LiAuP2 (space group Cm) by DFT-PBEsol → lowest ω_opt(Γ) (< 0 if imaginary) 92.45 1/cm
BaSrZrSnO6 (space group F-43m), holes by HSE06+SOC → thermopower S with 1e+18 carriers/cm³ at 900 K 836 μV K⁻¹, thermopower S with 1e+19 carriers/cm³ at 900 K 638 μV K⁻¹, thermopower S with 1e+20 carriers/cm³ at 900 K 439 μV K⁻¹, thermopower S with 1e+21 carriers/cm³ at 900 K 241 μV K⁻¹
Pt6SnPb (space group R-3m), 2 + 2 superlattice by DFT-PBEsol → atomic volume 16.5 Å³ per atom
rhombohedral O15 Sc16 (space group #166) by DFT-r2SCAN → elastic constant C11 308 GPa, elastic constant C12 106 GPa, elastic constant C13 129 GPa, elastic constant C33 291 GPa, elastic constant C44 112 GPa, elastic constant C14 19.8 GPa
monoclinic Co1 Si1 (space group #12) by DFT-r2SCAN → formation energy per atom -0.34 eV per atom; vs experimental value: Co1 Si1 (FeSi type, P213): formation enthalpy = -24 kcal/mol
monoclinic Ni1 S3 Sn1 Ti1 (space group #11), nanosheet, 1 layer by vdW-DF2 → energy of cleavage 0.46 J/m^2
rhombohedral Co1 I12 Tb7 (space group #148), at 600 K by r2SCAN+rVV10 → κ_L ∥ a (within one 100 nm grain) 0.31 W m⁻¹ K⁻¹, grain-interior phonon thermal conductivity parallel to b at 100 nm grain size 0.31 W m⁻¹ K⁻¹, intragrain lattice thermal conductivity along c for a grain size of 100 nm 0.34 W m⁻¹ K⁻¹
monoclinic Au8 In3 Sr3 (space group #12) by DFT-r2SCAN → Sr 4d contribution to N(E_F) in states per eV per Sr atom 0.43, Au 5d contribution to N(E_F) in states per eV per Au atom 0.077, In 5s contribution to N(E_F) in states per eV per In atom 0.083, In 5p contribution to N(E_F) in states per eV per In atom 0.68
triclinic Cr1 Li4 O12 Po2 Sb1 (space group #1) by DFT-r2SCAN → EFG V_zz (Cr) 4.50 ×10²¹ V/m², (V_xx − V_yy)/V_zz at the Cr site 0.65, Cr quadrupolar coupling constant C_Q (absolute value) 16.3 MHz, max. NQR freq. (Cr) 8.71 MHz, EFG V_zz (Sb) -9.00 ×10²¹ V/m², (V_xx − V_yy)/V_zz at the Sb site 0.07
tetragonal Al4 C4 Th1 (space group #87) by DFT-r2SCAN → Al quadrupolar coupling constant C_Q (absolute value) 10.9 MHz, max. NQR freq. (Al) 3.14 MHz, EFG V_zz (C) 0.45 ×10²¹ V/m², (V_xx − V_yy)/V_zz at the C site 0.14
orthorhombic B4 Ni7 O16 U1 (space group #58) by r2SCAN+U → m_e* (DOS) 12 m₀, conduction band effective density of states N_c at 300 K 1e+21 per cm³, energy separation to the next conduction band of the same spin 0.07 eV, effective hole mass 9.1 m₀, hole density-of-states effective mass 7.8 m₀, N_v at 300 K 5.5e+20 per cm³
Sr2Ru2Ge2N (space group C2/m) by DFT-r2SCAN → incompressibility 72 GPa
trigonal Bi3 Mn4 N1 O15 (space group #149) by r2SCAN+U+rVV10 → electron effective mass m* 6.80 m₀
orthorhombic Al1 Au1 Hf2 (space group #38) by DFT-r2SCAN → 5d-projected electron count per Hf site in the occupied bands 3.1, occupied Hf 5d band centre relative to E_F -1.95 eV, 5d-projected electron count per Au site in the occupied bands 9.5, occupied Au 5d band centre relative to E_F -5.60 eV, 3p-projected electron count per Al site in the occupied bands 2.5, occupied Al 3p band centre relative to E_F -2.86 eV
monoclinic O2 Sc1 Se1 Tm1 (space group #11) by DFT-r2SCAN → EFG V_zz (Sc) 3.95 ×10²¹ V/m², (V_xx − V_yy)/V_zz at the Sc site 0.56, Sc quadrupolar coupling constant C_Q (absolute value) 21.0 MHz, max. NQR freq. (Sc) 4.35 MHz, EFG V_zz (Se) 4.27 ×10²¹ V/m², (V_xx − V_yy)/V_zz at the Se site 0.71
2H-WS2 (space group #194), nearest-neighbor Ta_W–Vac_S pair by DFT-HSE06 → pairing energy (Ta_W^- + Vac_S^0 -> (Ta_W–Vac_S)^-, positive = bound) 0.07 eV